r²SCAN+rVV10 gives Rb2InP in Amm2 an energy above hull of 64 meV/atom, a cohesive energy of 2.34 eV/atom and a density of 3.55 g/cm³.
r²SCAN+rVV10 gives MnTa4S10 in R3m a states at Fermi level with spin-orbit coupling of 0.41 per eV per atom and a cohesive energy with spin-orbit coupling of 5.46 eV/atom.
r2SCAN gives Ba2AsCl in P4/mmm a lowest optical phonon at the zone centre (negative if imaginary) of 38.27 cm⁻¹.
HSE06 gives Sc3WO6 in P-1 a theoretical band gap of 2.31 eV.
HSE06 gives Pb4CdSnS6 in P-3m1 an energy of formation of -0.54 eV/atom.
AFQMC on cohesion (with the RPA's size correction) predicts that Ag4TeO5 in I4/m has a cohesive energy by AFQMC of 3.23 eV per atom and a share of the cohesive energy that comes from correlation of 65 %.
r2SCAN gives CaPt2Ge2 in P4/nmm a nearest neighbours (Pt–Ge) of 2.46 Å and a nearest neighbours (Ca–Pt) of 3.28 Å.
LDA gives the Ge_{As} defect (site 1 of 5) in InAl3As4 in P-4m2 (x_Ge = 12.5%) a theoretical gap between filled and empty levels of 0.000 eV.
r2SCAN gives NiRu2Ir3 in C2/m an electrons per atom (filled shells, Ni 3d) of 8.8, a band centre from the Fermi level (filled shells, Ni 3d) of -2.09 eV, an electrons per atom (filled shells, Ru 4d) of 7.2, a band centre from the Fermi level (filled shells, Ru 4d) of -3.25 eV, an electrons per atom (filled shells, Ir 5d) of 7.8 and a band centre from the Fermi level (filled shells, Ir 5d) of -3.95 eV.
r2SCAN gives Ba2V2OSe2F2 in I4/mmm a bulk over shear modulus of 1.63, a longitudinal sound speed of 4.78 km/s, a transverse sound speed of 2.77 km/s, a mean sound speed of 3.08 km/s, a Debye temperature of 343 K and a minimum lattice thermal conductivity of 0.80 W/(m K).
PBEsol gives GePb3 in Pmmn a density of states within about 0.2 eV of the Fermi level of 0.254 states/eV per atom.
r²SCAN+rVV10 predicts that zinc hexafluoroarsenate in P-1 has a rms displacement at 298 K (F, a) of 0.136 Å, a rms displacement at 298 K (F, b) of 0.127 Å and a rms displacement at 298 K (F, c) of 0.137 Å.
r²SCAN shifted to the HSE06 gap predicts that K2NaAsO4 in P21/m has an onset of direct absorption at 1 per μm of 6.16 eV, a theoretical onset above band gap of 0.65 eV, an onset of direct absorption at 10 per μm of 6.63 eV, a direct absorption at 589 nm of 0.00 per μm and an efficiency of an ideal solar cell 0.5 μm thick by direct absorption of 0.0 %.
r²SCAN+D3(BJ) predicts that Bi3SbSeTe5 in R3m (ε_biax = +2% in the (0001) plane) has a volume of 33.8 Å³/atom.
AM05 predicts that YLuH4S4Cl2 in Pm has an energy of formation of -1.26 eV/atom.
r2SCAN gives LaCdSbO in P4/nmm a field gradient Vzz (Sb) of 10.8 ×10²¹ V/m², a field gradient's asymmetry (Sb) of 0.00, a quadrupole coupling size (Sb) of 142 MHz, a highest NQR line (Sb) of 42.5 MHz, a field gradient Vzz (O) of -0.39 ×10²¹ V/m² and a field gradient's asymmetry (O) of 0.00.
r²SCAN+rVV10 predicts that Ag2HgGeSe2S2 in C2 has a mean electron mass of 0.14 m_e.
r2SCAN gives Sr2ScPt4Si3 in P-4m2 an interband ε2 (0.5 eV) of 72, an interband ε2 (0.75 eV) of 44, an interband ε2 (1 eV) of 31, an interband ε2 (1.25 eV) of 26, an interband ε2 (1.5 eV) of 19 and an interband ε2 (2 eV) of 9.0.
r²SCAN+rVV10 predicts that F-43m TmNiSb(110) on I-42d AgAlSe2(101) has a work of separation of 1.54 J/m², a shortest distance across of 2.40 Å and an interface dipole of -0.81 eV.
r2SCAN gives Ca2Zn4Ga3Al in P-4m2 a states at the Fermi level of 0.33 per eV per atom.
LDA predicts that barium bismuth oxyborate in C2/m has a theoretical smallest direct gap of 3.250 eV.
r2SCAN gives HfCuSn in P-6m2 an energy of formation of -0.24 eV/atom.
r2SCAN predicts that Cs3RbRhO4 in Cm ([010]–[100] shear strain: +3.6%) has a mean distance to the nearest neighbour of 2.357 Å, a shortest distance from Rh to its first shell of neighbours of 1.915 Å and a longest distance from Rh to its first shell of neighbours of 1.922 Å.
r²SCAN+D3(BJ)-ATM+SOC gives C14H18Br2At2N2 in P-1 (+1.5% uniaxial strain along [100], other dimensions held) a theoretical smallest direct gap of 2.330 eV.
r²SCAN+rVV10 gives CuSnSb2 in I-42d a states at Fermi level with spin-orbit coupling of 0.50 per eV per atom.
PBEsol gives YScGe2O7 in C2 a mean electron mass of 0.47 m_e.
r²SCAN+rVV10 shifted to the HSE06 gap predicts that LiBiOS in Pca21 has a refractive index at 589 nm (along a) of 5.30, a refractive index at 589 nm (along b) of 2.45 and a refractive index at 589 nm (along c) of 5.49.
r2SCAN predicts that Y2Ni3CuAs4 in P-4m2 has an interband ε2 (3 eV) of 12 and an interband ε2 (5 eV) of 8.9.
r2SCAN gives ZrSi on Si(111), with segregated Be an interface energy of 0.90 J/m².
r2SCAN predicts that Sc4Co3Zn in P4/mmm has a volume of 16.4 Å³/atom.
r²SCAN with HSE06 band edges predicts that the Y_{Rb} defect in RbYO2 in R-3m (at the chemical potential limit most favorable to the defect) (remark: further charges may be stable) has a formation energy with Fermi level in mid gap of 0.75 eV.
r²SCAN+rVV10 gives AlC3N5 in P212121 an energy of formation of -0.31 eV/atom.